Calculated properties

1. Fd-3m Si(100) on Fm-3m NiO(100): r2SCAN+rVV10 with HSE06 band edges valence band lineup (Si measured from NiO) 2.15 eV, conduction band lineup (Si measured from NiO) -1.36 eV
2. NiZr4Ge (P4/mcc): r²SCAN Fermi-level density of states 0.86 per eV per atom
3. Ti3Pt5–6H-SiC(0001) interface: r2SCAN with HSE06 band edges (remark: this method failed its lab check) electron injection barrier 1.26 eV, hole injection barrier 1.64 eV
4. CrMo3W4 (P4/mmm): r²SCAN average volume per atom 15.3 Å^3/atom